La2WO5(O2) (P3) was studied in r2SCAN+rVV10, where its unit-cell volume equals 390.9 Å³ and its number of atoms in the cell equals 30. Within r2SCAN, LiZn3 (Cmcm) is found to have a cell volume V (Z = 4) of 223.5 Å³. Within TM, Sc2TiGaO (P4/mmm) is found to have a unit-cell volume of 77.53 Å³ and a number of atoms in the cell of 5. RbAg2TeCl8 (P-1) was studied in r2SCAN+rVV10, where its conventional cell volume equals 321.7 Å³, its number of formula units Z equals 1 and its volume per atom equals 26.81 Å³.